inverse perovskite Ba3PbO by SevenNet-l3i5 (machine-learned potential) → cell volume (Z = 1) 171.5 Å³
FePtPdNi (R3m, no. 160) by EAM (force field) → volume of the unit cell (hexagonal axes, 12 atoms) 156.9 Å³
ordered Mo0.5W0.5 (Cmmm, no. 65) by PET-MAD-S 1.6 (machine-learned potential) → conventional cell volume (4 atoms) 63.45 Å³
Cd4ZnHgSe5Te (Cm, no. 8) by HSE06 → cell volume V 697.2 Å³, number of atoms in the cell 24